Simulation summary

hexagonal PbCsCO3F (P-6m2), biaxially strained by +1.5% in the (0001) plane, cell otherwise fixed by HSE06+BSE -> binding energy of the lowest direct exciton 0.669 eV, refractive index at 589 nm with excitons 1.988
hexagonal SnZnSr (P6_3/mmc) by DFT (PBEsol) (remark: without LO-TO splitting) -> highest zone-center phonon frequency 192 cm⁻¹
monoclinic ordered CuGa0.5Al0.5SeS (C2), (1 1 0) surface, outermost layer Cu, subsurface S, Cu, Se and Al, from the bulk band edges by HSE06 hybrid DFT -> surface electron affinity 3.7 eV
LaMn3Sc4O12 (Im-3) by HSE06 hybrid DFT -> sizes of the largest moments within atomic spheres (Mn) 3.34 μB